DFT results

| formula | space group | method | remark | magnetic moment [μB per formula unit] |
|---|---|---|---|---|
| MgPdTe | F-43m | DFT-r2SCAN | - | 0.00 |
| Fe4P | Pm-3m | PW91 | another spin order may be lower | 7.74 |
| BiBeHBO4(OH) | Cc | r2SCAN+rVV10 | - | 0.00 |
| CrNb2CN2 | Immm | DFT-PBE | another spin order may be lower | 2.32 |
| K2V(CN2)2N | Cmm2 | DFT-r2SCAN | - | 0.00 |
| CrVO3 | R32 | r2SCAN+U | - | 0.00 |
| Zr4BN3 | I4/mmm | r2SCAN+rVV10 | - | 0.00 |
| Sr2Ti3O8 | Cmm2 | r2SCANh | - | 0.00 |
| Li4SrLa3V6O18 | P4/mmm | DFT-r2SCAN | the magnetic order is undecided | 0.00 |
| Rb3AgMg2Br9 | P-3m1 | r2SCAN+rVV10 | - | 1.00 |
| AlSn2Bi | P-3 | r2SCAN+rVV10 | - | 0.00 |
| CuCd2ZnO4 | P3m1 | PW91 | another spin order may be lower | 0.52 |
| CoPS | Pmn21 | DFT-r2SCAN | - | 0.00 |
| SrPdSn3 | I4mm | DFT-PBE | - | 0.00 |
| Pb2NbTiO6 | P4/mmm | HSE03 | doubtful: a missing or small moment may come from starting with too little spin, or none | 0.00 |
| GaAl2As3 | Cmc21 | DFT-HSE06 | - | 0.00 |